First-principles data

Within r²SCAN+U, Ag₃MnO₄ (C2/m) is found to have an energy above the hull (EAH) of 65 meV per atom, an electronic density of states at the Fermi level N(E_F) of 0.27 per eV per atom, a bare Sommerfeld coefficient of 5.04 mJ/(mol K²) and a ρ of 7.31 g cm⁻³.
BaMg₂ZnSi (I4mm) was studied in r²SCAN, where its energy above the hull (EAH) equals 32 meV per atom, its cohesive energy (E_coh) equals 2.62 eV atom⁻¹, its electronic density of states at the Fermi level N(E_F) equals 0.37 per eV per atom, its bare Sommerfeld coefficient equals 4.35 mJ/(mol K²) and its ρ equals 3.73 g cm⁻³.
Within r²SCAN, BaCaMgSn2 (I-4m2) is found to have an energy above the hull (EAH) of 89 meV per atom, a cohesive energy (E_coh) of 3.11 eV atom⁻¹, an electronic density of states at the Fermi level N(E_F) of 0.21 per eV per atom, a bare Sommerfeld coefficient of 2.50 mJ/(mol K²), a ρ of 4.42 g cm⁻³ and a ΔE_f with SOC of -0.642 eV atom⁻¹.
BiInS2 (P21/m) was studied in r²SCAN+rVV10, where its energy above the hull (EAH) equals 23 meV per atom, its cohesive energy (E_coh) equals 3.39 eV atom⁻¹, its electronic density of states at the Fermi level N(E_F) equals 0.01 per eV per atom, its bare Sommerfeld coefficient equals 0.08 mJ/(mol K²), its ρ equals 6.10 g cm⁻³ and its ΔE_f with SOC equals -0.536 eV atom⁻¹.